| compound | symmetry | system | method | solution energy of Sn on the Si site [eV] | enthalpy of solution of Sn substituting for Si at the solubility limit [eV] | ΔV per Sn-for-Si substitution [Å^3] |
|---|---|---|---|---|---|---|
| B20 cobalt monosilicide | P2₁3 | dilute-limit Sn incorporation | r2SCAN | 1.77 | 1.77 | 9.7 |